DFT results

C₁₀H₄Cl₂N₄Se₄ (P2₁/c, No. 14) (at the lattice parameters of C₁₀H₄Cl₂N₄S₄) was studied in HSE06+D3, where its calculated minimum vertical band gap equals 2.158 eV and its harmonic average of the effective mass of holes over crystal directions equals 1.855 mₑ. Within MS2, BaInGa₃ (I-4m2, No. 119) is found to have an average volume per atom of 23.8 A^3/atom. rhombohedral LaAlO₃(10-14) grown on Cu₃VS₄(110) was studied in r2SCAN+rVV10, where its ideal work of separation equals 1.03 J/m², its shortest nearest-neighbor distance across the interface equals 1.94 Å and its interface dipole (ID) equals 0.302 eV. Pt₂Cu₃Ag₃ (R-3m, No. 166) (1/1 superlattice) was studied in PET-OMat-S (machine-learned potential), where its compression modulus equals 139 GPa.